We ran r2SCAN meta-GGA on monoclinic BaBrN3 (#11) and found that its cell volume (Z = 2) is 207.7 Å³.

We ran PET-MAD-S 1.6 (machine-learned potential) on orthorhombic CuLiP2Sr2 (#25) and found that its conventional cell volume is 259.5 Å³ and its number of atoms in the cell is 12.

When blue gold (AuIn2) is calculated with optB88-vdW, the conventional cell volume is 299.8 Å³ and the number of formula units Z is 4.

We ran PET-OMAD-S (machine-learned potential) on InAl3Sb4 (Cm) and found that its volume of the conventional unit cell is 485.6 Å³ and its number of formula units Z is 2.

When Al4PAsSb2 (Cm) is calculated with GGA-PBEsol, the volume of the conventional unit cell is 403.2 Å³ and the number of formula units Z is 2.

We ran r2SCAN meta-GGA on ZrS (P4/nmm) and found that its volume of the unit cell is 72.01 Å³ and its number of formula units Z is 2.

When cotunnite-type PbBr2 (Pnma) is calculated with vdW-DF2, the unit cell volume is 415.6 Å³ and the number of formula units Z is 4.

We ran r2SCAN+U on orthorhombic CsF6FeV (#74) and found that its cell volume is 579.6 Å³ and its number of atoms in the cell is 36.